Simulation summary

formula & space group & theory & lowest zone-centre optic mode frequency (negative when imaginary) [1/cm] \\
\hline
PdW$_{2}$B$_{2}$ & Immm, No. 71 & PET-OMat-S (machine-learned potential) & 133.1 \\